Calculated properties

A H interstitial adjacent to a Si vacancy in sinoite (disilicon dinitride oxide) was studied in PBE0 (remark: v_Si–H_i(-3) may not be converged), where its transition level above valence band (-2/-3) equals 3.81 eV.